First-principles data

DFT (r2SCAN) predicts that Nb2Cr3B4 (space group P21/c) has a Nb 4d contribution to N(E_F) in states per eV per Nb atom of 0.39, a Cr 3d contribution to N(E_F) in states per eV per Cr atom of 1.07 and a B 2p contribution to N(E_F) in states per eV per B atom of 0.070.
DFT (r2SCAN) predicts that Al2Zn9Y3 (space group #71) has an Y 4d contribution to N(E_F) in states per eV per Y atom of 0.92, a Zn 3d contribution to N(E_F) in states per eV per Zn atom of 0.013 and an Al 3p contribution to N(E_F) in states per eV per Al atom of 0.37.
DFT (r2SCAN) predicts that AgCu6 (space group #71) has a Cu 3d contribution to N(E_F) in states per eV per Cu atom of 0.10 and an Ag 4d contribution to N(E_F) in states per eV per Ag atom of 0.049.
DFT (r2SCAN) predicts that Ba5Au5Zn2 (space group C2/m) has a Ba 5d contribution to N(E_F) in states per eV per Ba atom of 0.99, an Au 5d contribution to N(E_F) in states per eV per Au atom of 0.046 and a Zn 3d contribution to N(E_F) in states per eV per Zn atom of 0.006.